Simulation summary

| Crystal | Space group | Theory | Result |
|---|---|---|---|
| Ag(NO3)2 | P21/c | r²SCAN+rVV10 | formation energy -0.30 eV/atom |
| Pt4Cu | R-3m | r²SCAN | interband ε2 (0.5 eV) 111; interband ε2 (0.75 eV) 62; interband ε2 (1 eV) 46; interband ε2 (1.25 eV) 34; interband ε2 (1.5 eV) 26; interband ε2 (2 eV) 20 |
| triclinic As<sub>4</sub>Tc | P-1, #2 | r²SCAN | shear modulus 79 GPa; Young's modulus 193 GPa |
| monoclinic O<sub>12</sub>S<sub>3</sub>V<sub>2</sub> | C2/c, #15 | r²SCAN+U | elastic constant (C44) 67.4 GPa; elastic constant (C55) 65.6 GPa; elastic constant (C66) 37.4 GPa; elastic constant (C15) 4.0 GPa; elastic constant (C25) 3.3 GPa; elastic constant (C35) -4.0 GPa |